DFT (r2SCAN) gives MnS8V4 (No. 12) an energy above hull of 6 meV/atom, a cohesive energy of 4.64 eV/atom and a density of 3.70 g/cm³.
DFT (r2SCAN) gives FeGa3Ge2La3 (No. 189) a states at the Fermi level per eV per atom of its element (Ge 4p) of 0.093.
DFT-PBEsol gives SmPt2Zn2 (P4/mmm) (+1.6% biaxial strain in the (110) plane, other dimensions held) a mean distance to the nearest neighbour of 2.685 Å, a shortest distance from Pt to its first shell of neighbours of 2.563 Å and a longest distance from Pt to its first shell of neighbours of 2.645 Å.
hybrid DFT (HSE06) gives Zr substituting for Nb (next to 12 Nb, 1 Pd and 1 W) in Nb6WPd (I4/mmm) (1 in 24) a density of states within about 0.4 eV of the Fermi level of 0.636 states/eV per atom.
DFT (r2SCAN) gives Sc4MgZn (P4/mmm) a resistivity times mean free path along worst axis of 107 ×10⁻¹⁶ Ω m².
PET-OMat-S (machine-learned potential) predicts that Ca2Ag3 (Immm) has an energy of formation of -0.31 eV per atom.
DFT (r2SCAN) predicts that GeO4Rh (No. 65) has a largest spin moment within a sphere of 0.41 μB.
DFT (r2SCAN) gives the (11-20) surface of AlIrSi6 (No. 166) a work function of 4.73 eV.
DFT (r2SCAN) gives the (10-11) surface of AlPt2Sr (No. 166) (terminated by a half-occupied layer of Sr over Pt) an outer atoms move out from slab middle (Sr) of -0.18 Å.
DFT (r2SCAN) gives europium(II) sulfate (No. 62) an energy of formation of -2.35 eV per atom.
r²SCAN+U predicts that KCr(CO3)2 (R-3) has a hole mass (in the ab plane) of 4.5 m_e and a hole mass (along c) of 23 m_e.
r²SCAN+rVV10 predicts that Ag2GeIn2Se6 (No. 9) has an elastic constant (C46) of -4.0 GPa.
r²SCAN+rVV10 with HSE06 band edges gives Br on Cl's site in TaI2Cl2 (Immm) (in equilibrium with the phases into which the crystal would decompose) (remark: further charges may be stable) a formation energy with Fermi level at valence band top (charge 0) of 0.01 eV.
DFT (r2SCAN) predicts that Au7Cr3 (No. 12) (remark: not the ground state) has a net moment of 1.30 μB per atom.
r²SCAN with HSE06 band edges predicts that P vacancy in 2-MnP4 (P-1) (site 2i at 0.3 0.65 0.42, in the growth that favours it most) (remark: further charges may be stable) has a formation energy with Fermi level at valence band top (charge 0) of 2.39 eV, a formation energy with Fermi level at valence band top (charge -1) of 3.46 eV, a formation energy with Fermi level at valence band top (charge -2) of 4.39 eV and a formation energy with Fermi level at valence band top (charge -3) of 5.83 eV.
Eliashberg theory (on r²SCAN's linear response, with PBEsol's spin-orbit correction) gives AgSn2Th (No. 139) a Sommerfeld coefficient γ in r2SCAN, with any correction for spin-orbit coupling of 6.81 mJ/(mol K²), a superconducting temperature by anisotropic Eliashberg theory in r2SCAN, with any correction for spin-orbit coupling of 0.3 K, an electron-phonon coupling λ in r2SCAN, with any correction for spin-orbit coupling of 0.44, a superconducting temperature by isotropic Eliashberg theory in r2SCAN, with any correction for spin-orbit coupling of 0.3 K, a London penetration depth without defects in r2SCAN, with any correction for spin-orbit coupling of 65 nm and a coherence length without defects in r2SCAN, with any correction for spin-orbit coupling of 1756 nm.
DFT (r2SCAN) predicts that CuPd3Sr4 (No. 25) has an energy of formation of -0.48 eV per atom.
r²SCAN+rVV10 predicts that ordered W0.75Mo0.25Se1.5S0.5 (No. 156) has an elastic constant (C11) of 212 GPa, an elastic constant (C12) of 46.7 GPa, an elastic constant (C13) of 10.9 GPa, an elastic constant (C33) of 49.1 GPa, an elastic constant (C44) of 16.0 GPa and an elastic constant (C14) of 0.0 GPa.
HISS predicts that C15 Cr2Ti has a lowest optical phonon at the zone centre (negative if imaginary) of 250.6 cm⁻¹.
DFT (r2SCAN) predicts that hcp aluminum (+5.4% shear, axes [0001] and [11-20]) (remark: doubtful: the k-mesh, or the interpolation on it, may be too coarse) has an energy relative to the unstrained cell of 4.584 meV/atom and a shear stress of 0.928 GPa.
r²SCAN shifted to the HSE06 gap gives Zn3GaRhO6 (R3m) a computed onset above band gap of 1.15 eV, an onset of direct absorption at 10 per μm of 3.67 eV, a direct absorption at 589 nm of 0.00 per μm and an efficiency of an ideal solar cell 0.5 μm thick by direct absorption of 6.6 %.
r²SCAN+rVV10 predicts that Fr2AgAmI6 (Fm-3m) has a net moment of 0.60 μB per atom.
r²SCAN + spin-orbit coupling gives zinc oxide (No. 61) a r2SCAN gap with the coupling of 1.23 eV. Measurements on ZnO (hexagonal) find a band gap of 3.3 eV (298 K, direct, approximate).
DFT (r2SCAN) predicts that AgMgZn4 (No. 216) has an energy of formation of -0.11 eV per atom.